Computed values

ZrWO4 (I41/amd) by r2SCAN+U → net magnetic moment 0.33 μB/atom
TiIrF5 (P4/m) by r2SCAN+U → net magnetic moment 0.00 μB/atom
W3Fe5 (P4/mmm) by DFT (PBEsol) → net magnetic moment 1.13 μB/atom
KNaPuCl6 (Cm), (001)-plane biaxial strain: +2% by HSE06 hybrid DFT → net magnetic moment 0.44 μB/atom
AgSiF6 (P-1) by r2SCAN meta-GGA → net magnetic moment 0.12 μB/atom
Ti3C2 MXene (P63/mmc) by r2SCAN meta-GGA → net magnetic moment 0.00 μB/atom
MnHfI6 (P-31c) by r2SCAN+rVV10 → net magnetic moment 0.00 μB/atom
Sr8Ni4O15 (Pmmm) by r2SCAN meta-GGA (remark: the magnetic order is undecided) → net magnetic moment 0.09 μB/atom
LiBa3OsO6 (R-3c) by r2SCAN meta-GGA → net magnetic moment 0.00 μB/atom
MgTi2VN4 (P2/c) by r2SCAN meta-GGA → net magnetic moment 0.00 μB/atom
Li5Cu6(P2O7)4 (P-1) by r2SCAN+U (remark: the magnetic order is undecided) → net magnetic moment 0.11 μB/atom
La2MnAlS6 (P21/c) by r2SCAN meta-GGA → net magnetic moment 0.00 μB/atom